* ordered Hf0.2Ti0.8Mn (No. 123): DFT-r2SCAN field gradient Vzz (Hf) -10.3 ×10²¹ V/m², field gradient's asymmetry (Hf) 0.00, quadrupole coupling size (Hf) 836 MHz, highest NQR line (Hf) 179 MHz
* YVO4 (P4/nbm): DFT-r2SCAN field gradient Vzz (Y) 5.77 ×10²¹ V/m², field gradient's asymmetry (Y) 0.00, field gradient Vzz (V) -7.77 ×10²¹ V/m², field gradient's asymmetry (V) 0.00, quadrupole coupling size (V) 9.76 MHz, highest NQR line (V) 2.09 MHz
* CoSrF4 (No. 88): r²SCAN+U field gradient Vzz (Sr) -1.26 ×10²¹ V/m², field gradient's asymmetry (Sr) 0.00, quadrupole coupling size (Sr) 9.29 MHz, highest NQR line (Sr) 1.55 MHz, field gradient Vzz (Co) 2.42 ×10²¹ V/m², field gradient's asymmetry (Co) 0.00
* NbBi6O12 (No. 148): DFT-r2SCAN field gradient Vzz (Bi) -22.6 ×10²¹ V/m², field gradient's asymmetry (Bi) 0.57, quadrupole coupling size (Bi) 230 MHz, highest NQR line (Bi) 37.3 MHz, field gradient Vzz (Nb) 0.71 ×10²¹ V/m², field gradient's asymmetry (Nb) 0.00
* LaRhGe2 (Immm): DFT-r2SCAN field gradient Vzz (Rh) -7.14 ×10²¹ V/m², field gradient's asymmetry (Rh) 0.78
* VCu2Ra2F12 (No. 2): r²SCAN+U field gradient Vzz (V) 7.19 ×10²¹ V/m², field gradient's asymmetry (V) 0.46, quadrupole coupling size (V) 9.03 MHz, highest NQR line (V) 1.89 MHz
* CoFe2Zr3 (No. 123): DFT-r2SCAN field gradient Vzz (Fe) -0.03 ×10²¹ V/m², field gradient Vzz (Co) -0.63 ×10²¹ V/m², field gradient's asymmetry (Co) 0.00, quadrupole coupling size (Co) 6.42 MHz, highest NQR line (Co) 1.38 MHz
* TbAsS (Pnma): DFT-r2SCAN field gradient Vzz (As) -30.2 ×10²¹ V/m², field gradient's asymmetry (As) 0.21, quadrupole coupling size (As) 227 MHz, highest NQR line (As) 114 MHz, field gradient Vzz (S) -2.58 ×10²¹ V/m², field gradient's asymmetry (S) 0.18
* AlWGe (No. 153): DFT-r2SCAN field gradient Vzz (Ge) -5.65 ×10²¹ V/m², field gradient's asymmetry (Ge) 0.05, quadrupole coupling size (Ge) 26.8 MHz, highest NQR line (Ge) 4.46 MHz
* VNp2Cl8 (No. 12): r²SCAN+U+rVV10 field gradient Vzz (V) 0.99 ×10²¹ V/m², field gradient's asymmetry (V) 0.81, quadrupole coupling size (V) 1.25 MHz, highest NQR line (V) 0.249 MHz
* BiKP4O12 (No. 14): DFT-r2SCAN field gradient Vzz (K) -1.66 ×10²¹ V/m², field gradient's asymmetry (K) 0.71, quadrupole coupling size (K) 2.42 MHz, highest NQR line (K) 1.31 MHz, field gradient Vzz (Bi) -13.1 ×10²¹ V/m², field gradient's asymmetry (Bi) 0.61
* Al2Ir2CoMnV2 (No. 115): DFT-r2SCAN field gradient Vzz (V) -0.87 ×10²¹ V/m², field gradient's asymmetry (V) 0.72, quadrupole coupling size (V) 1.10 MHz, highest NQR line (V) 0.222 MHz, field gradient Vzz (Mn) -0.57 ×10²¹ V/m², field gradient's asymmetry (Mn) 0.00
* InIr4La8 (No. 12): DFT-r2SCAN field gradient Vzz (In) -4.90 ×10²¹ V/m², field gradient's asymmetry (In) 0.87, quadrupole coupling size (In) 91.5 MHz, highest NQR line (In) 14.3 MHz
* ordered Mg0.5Zn0.5Zr (No. 8): DFT-r2SCAN field gradient Vzz (Mg) -1.19 ×10²¹ V/m², field gradient's asymmetry (Mg) 0.11, quadrupole coupling size (Mg) 5.71 MHz, highest NQR line (Mg) 1.71 MHz, field gradient Vzz (Zn) -4.10 ×10²¹ V/m², field gradient's asymmetry (Zn) 0.14
* AlZnZr (No. 194): DFT-r2SCAN field gradient Vzz (Zr) -11.7 ×10²¹ V/m², field gradient's asymmetry (Zr) 0.00, quadrupole coupling size (Zr) 49.9 MHz, highest NQR line (Zr) 15.0 MHz, field gradient Vzz (Zn) 2.94 ×10²¹ V/m², field gradient's asymmetry (Zn) 0.00
* Pd8Al2Sn (Immm): DFT-r2SCAN field gradient Vzz (Al) 0.79 ×10²¹ V/m², field gradient's asymmetry (Al) 0.93, quadrupole coupling size (Al) 2.81 MHz, highest NQR line (Al) 0.753 MHz, field gradient Vzz (Sn) -3.80 ×10²¹ V/m², field gradient's asymmetry (Sn) 0.10
* MgFeScO4 (Imma): r²SCAN+U field gradient Vzz (Sc) -0.70 ×10²¹ V/m², field gradient's asymmetry (Sc) 0.39, quadrupole coupling size (Sc) 3.73 MHz, highest NQR line (Sc) 0.786 MHz
* ZnNa2P2O7 (No. 136): DFT-r2SCAN field gradient Vzz (Zn) 3.15 ×10²¹ V/m², field gradient's asymmetry (Zn) 0.00, quadrupole coupling size (Zn) 9.30 MHz, highest NQR line (Zn) 2.79 MHz, field gradient Vzz (P) 6.35 ×10²¹ V/m², field gradient's asymmetry (P) 0.32
* Ni4MgNdH7 (No. 216): DFT-r2SCAN field gradient Vzz (Mg) 0.03 ×10²¹ V/m², field gradient Vzz (Ni) -1.93 ×10²¹ V/m², field gradient's asymmetry (Ni) 0.00, quadrupole coupling size (Ni) 7.57 MHz, highest NQR line (Ni) 3.78 MHz
* VPd9Zn2 (P4/mmm): DFT-r2SCAN field gradient Vzz (V) 1.48 ×10²¹ V/m², field gradient's asymmetry (V) 0.00, quadrupole coupling size (V) 1.86 MHz, highest NQR line (V) 0.399 MHz, field gradient Vzz (Zn) 0.35 ×10²¹ V/m², field gradient's asymmetry (Zn) 0.00
* Rh4ScLa2Sb3 (No. 115): DFT-r2SCAN field gradient Vzz (La) 5.45 ×10²¹ V/m², field gradient's asymmetry (La) 0.03, quadrupole coupling size (La) 27.2 MHz, highest NQR line (La) 5.82 MHz, field gradient Vzz (Sc) 3.41 ×10²¹ V/m², field gradient's asymmetry (Sc) 0.00
* CaHgSiO4·H2O (No. 9): DFT-r2SCAN field gradient Vzz (Ca) -1.88 ×10²¹ V/m², field gradient's asymmetry (Ca) 0.97, quadrupole coupling size (Ca) 1.85 MHz, highest NQR line (Ca) 0.357 MHz, field gradient Vzz (Si) -2.13 ×10²¹ V/m², field gradient's asymmetry (Si) 0.80
* Pd2NiY3 (No. 11): DFT-r2SCAN field gradient Vzz (Ni) -2.95 ×10²¹ V/m², field gradient's asymmetry (Ni) 0.69, quadrupole coupling size (Ni) 11.5 MHz, highest NQR line (Ni) 6.21 MHz
* Zn2SrK2O4 (No. 12): DFT-r2SCAN field gradient Vzz (K) 3.83 ×10²¹ V/m², field gradient's asymmetry (K) 0.61, quadrupole coupling size (K) 5.59 MHz, highest NQR line (K) 2.96 MHz, field gradient Vzz (Sr) 9.19 ×10²¹ V/m², field gradient's asymmetry (Sr) 0.50